First-principles data

V2Te (space group P4/nmm) / PBEsol+DMFT / electronic heat capacity coefficient γ: 9.627 mJ/(mol K²)
MgZr2Rh (space group P4mm), at 6 GPa / PBEsol+DMFT / electronic heat capacity coefficient γ: 3.752 mJ/(mol K²)
IrRh2Si2 (space group C2/m) / PBEsol+DMFT / electronic heat capacity coefficient γ: 2.940 mJ/(mol K²)
MgRh5 (space group P-62m) / PBEsol+DMFT / electronic heat capacity coefficient γ: 15.780 mJ/(mol K²)